Simulation summary

Calculations on NiHf2O5 [P-1] with r2SCAN+U yield a unit cell volume of 744.3 Å³, a number of formula units Z of 8 and a volume per atom of 11.63 Å³.
Calculations on K2AlInTe4 [I-42m] with WC yield a unit cell volume of 515.3 Å³, a number of atoms in the cell of 16 and a volume per atom of 32.20 Å³.
Calculations on antifluorite K<sub>2</sub>O with rev-vdW-DF2 yield a cell volume of 259.6 Å³ and a number of formula units Z of 4.
Calculations on CaSnP<sub>2</sub> [I-42d] with DFT-r2SCAN yield a unit cell volume (Z = 4) of 431.4 Å³.
Calculations on Y<sub>3</sub>Ir<sub>2</sub>Zn [P4/mmm] with DFT-PBEsol yield a unit cell volume (6 atoms) of 121.0 Å³.
Calculations on In4AlPSb4 [R3m] with mBEEF yield a unit cell volume (hexagonal axes, 30 atoms) of 959.3 Å³.
With EAM (force field), we obtain for CoPtPdNi5 [P4/mmm] a unit cell volume of 94.63 Å³ and a number of formula units Z of 1.
Calculations on Au<sub>7</sub>Cu [I4/mmm] with PET-OMat-S (machine-learned potential) yield a conventional cell volume of 275.8 Å³ and a number of atoms in the cell of 16.
With r2SCAN+SOC, we obtain for Ba2Zn4Al2SiGe [Amm2] a conventional cell volume (20 atoms) of 434.6 Å³.
Calculations on Y<sub>3</sub>Cd<sub>2</sub>Al<sub>7</sub> [R-3m] with PET-MAD-S 1.6 (machine-learned potential) yield a conventional cell volume (hexagonal axes, Z = 3) of 730.9 Å³ and a volume per atom of 20.30 Å³.
With DFT-PBE, we obtain for NiAs-type PtSn [P6<sub>3</sub>/mmc] a conventional cell volume (Z = 2) of 83.58 Å³.
Calculations on RbLiHgF<sub>6</sub> [P312] with PET-MAD-S 1.6 (machine-learned potential) yield a unit cell volume (Z = 1) of 156.4 Å³.
Calculations on Cd2TiSnO6 [R3] with DFT-PBEsol yield a unit cell volume (hexagonal axes) of 373.2 Å³ and a number of atoms in the cell of 30.
Calculations on VF<sub>3</sub> [Pm-3m] with SevenNet-l3i5 (machine-learned potential) yield a unit cell volume of 61.39 Å³ and a number of atoms in the cell of 4.
Calculations on Sr<sub>2</sub>GaO<sub>4</sub> [I4/mmm] with DFT-PBEsol yield a unit-cell volume (Z = 2) of 187.6 Å³.
Calculations on TiF<sub>4</sub> [Pnma] with r2SCAN+rVV10 yield a volume of the conventional unit cell (60 atoms) of 802.8 Å³.
With DFT-r2SCAN, we obtain for In4Sn [C2/m] a volume of the conventional unit cell of 265.0 Å³ and a number of formula units Z of 2.
Calculations on PdSnS<sub>2</sub> [R-3m] with WC yield a cell volume (hexagonal axes, Z = 3) of 222.9 Å³.
With DFT-r2SCAN, we obtain for WTiRuNi [Pmmm] a cell volume V (4 atoms) of 55.40 Å³ and a volume per atom of 13.85 Å³.
With DFT-r2SCAN, we obtain for SiTaC<sub>2</sub> [R-3m] a unit-cell volume (hexagonal axes, Z = 3) of 117.2 Å³.
With optB88-vdW, we obtain for B2 MgAg [Pm-3m] a unit cell volume (2 atoms) of 36.45 Å³.
With DFT-r2SCAN, we obtain for MgFe2RuC [P4/mmm] a unit cell volume (Z = 1) of 61.25 Å³.
With SevenNet-l3i5+D3(BJ) (machine-learned potential), we obtain for RbLiSnBr3Cl3 [P1] a cell volume V (9 atoms) of 279.6 Å³.
With r2SCANh, we obtain for K2AgAuS2 [C2/m] a cell volume V of 361.7 Å³, a number of formula units Z of 2 and a volume per atom of 30.14 Å³.
Calculations on C<sub>6</sub>H<sub>14</sub>Ge<sub>3</sub>N<sub>2</sub>O<sub>6</sub> [P2<sub>1</sub>2<sub>1</sub>2] with r2SCAN+rVV10 yield a cell volume V (Z = 2) of 571.0 Å³.
With BLYP, we obtain for TaNb<sub>6</sub>Zn [Pm-3] a volume of the conventional unit cell of 149.0 Å³ and a number of atoms in the cell of 8.
With optB88-vdW, we obtain for Hf<sub>2</sub>CN<sub>4</sub> [P-3m1] a cell volume V of 85.86 Å³ and a number of formula units Z of 1.
With DFT-r2SCAN, we obtain for MgZn<sub>3</sub>O<sub>4</sub> [Cm] a volume of the conventional unit cell of 189.3 Å³ and a number of atoms in the cell of 16.
With r2SCAN+rVV10, we obtain for Zn<sub>3</sub>BeTe<sub>4</sub> [P-43m] a unit cell volume (8 atoms) of 213.0 Å³.
With DFT-r2SCAN, we obtain for Cu2CdSiSe4 [I-42m] a unit cell volume of 358.1 Å³ and a number of atoms in the cell of 16.
Calculations on SrBe2P2 [I4/mmm] with DFT-HSE06 yield a unit cell volume (10 atoms) of 167.1 Å³.
With DFT-PBEsol, we obtain for In<sub>4</sub>GaAs<sub>5</sub> [Cm] a volume of the conventional unit cell of 544.2 Å³ and a number of formula units Z of 2.